DFT results

| compound | symmetry | functional | remark | result |
|---|---|---|---|---|
| Ba5Mo4O15 | P-3m1, trigonal | DFT-r2SCAN | - | net moment 0.00 μB per formula unit |
| Sr2YRuO6 | C2/m, monoclinic | DFT-HSE06 | another spin order may be lower | total spin moment per formula unit 3.0 μB |
| PtPdNi4 | F-43m | DFT-PBEsol | doubtful | total spin moment per formula unit 3.10 μB |
| Ni3AlSn | P2/m | DFT-r2SCAN | - | magnetic moment 0.00 μB/formula unit |
| Th3TlC2 | P6_3/mmc, hexagonal | DFT-r2SCAN | - | total spin moment 0.00 μB per formula unit |
| MnCo2Pb3 | Cmmm, orthorhombic | HSEsol | another spin order may be lower | magnetic moment 7.56 μB/formula unit |
| Y(SeO3)F | P2_1/c, monoclinic | r2SCAN+rVV10 | - | net magnetic moment 0.00 μB/formula unit |
| Ti2AlO | P6_3/mmc, hexagonal | r2SCAN+rVV10 | - | net magnetic moment 0.00 μB/formula unit |
| Nb3Tc4Ga2 | I4/mmm, tetragonal | DFT-PBEsol | - | total spin moment 0.00 μB per formula unit |
| CsCrCl3 | C2/m | DFT-PBEsol | not the ground state | total spin moment 4.0 μB per formula unit |
| Ba3Tc2O9 | R-3m, rhombohedral | DFT-r2SCAN | - | total spin moment 2.00 μB/formula unit |
| CuGa2O4 | I4_1/amd, tetragonal | r2SCAN+rVV10 | - | total magnetic moment 0.00 μB per formula unit |
| LiVO3 | R-3, rhombohedral | r2SCAN+rVV10 | - | total spin moment 0.00 μB/formula unit |
| Te2SO7 | Pmn2_1, orthorhombic | DFT-PBE | - | magnetic moment 0.00 μB/formula unit |
| Sr3MnFe2O8 | P4/mmm | DFT-r2SCAN | - | net moment 0.00 μB/formula unit |
| LiFeHf2F11 | C2/m, monoclinic | PBE+U | another spin order may be lower | magnetic moment 4.00 μB/formula unit |
| BaMnO2I | Cmcm, orthorhombic | r2SCAN+U+rVV10 | - | net magnetic moment 0.00 μB/formula unit |
| RuNbO4 | I4_1md, tetragonal | SOGGA | - | total spin moment 0.68 μB per formula unit |
| Ni3B | R-3c, rhombohedral | DFT-PBEsol | - | net magnetic moment 0.00 μB/formula unit |
| VCd3 | Pm-3m | DFT (LDA) | another spin order may be lower | net magnetic moment per formula unit 1.50 μB |
| InSCl | R3m, rhombohedral | r2SCAN+rVV10 | - | magnetic moment 0.00 μB/formula unit |
| BeHF3 | Pnma, orthorhombic | DFT-PBE | - | total magnetic moment 0.00 μB per formula unit |
| Sc2S3-type Lu2Se3 | - | DFT-r2SCAN | - | net magnetic moment 0.00 μB per formula unit |
| orthorhombic SmCrO3 | - | vdW-DF-cx | in its own antiferromagnetic order; 4f moments left out | total spin moment per formula unit 0.00 μB |